Computed values

[PET-MAD-S 1.6 (machine-learned potential)] SrAl2S4 (space group I422): softest optical mode frequency at q = 0 (negative if unstable) = 72.68 cm⁻¹
[r²SCAN] orthorhombic ordered Mg0.5Zn0.5F2 (space group Pnc2, No. 30), at 600 K: median mean free path of heat-carrying phonons = 9.3 nm, thermal-conductivity-weighted median phonon group velocity = 3.0 km s⁻¹, median τph (heat carriers) = 2.7 ps
[r²SCAN] cubic ScCoPdAl (space group F-43m, No. 216): Sc 3d projected DOS at the Fermi level (states/eV per Sc atom) = 0.50, Co 3d projected DOS at the Fermi level (states/eV per Co atom) = 0.25, Pd 4d projected DOS at the Fermi level (states/eV per Pd atom) = 0.14, Al 3p projected DOS at the Fermi level (states/eV per Al atom) = 0.28
[GGA-PBEsol] hexagonal NiSe (space group P63/mmc): B0 = 138 GPa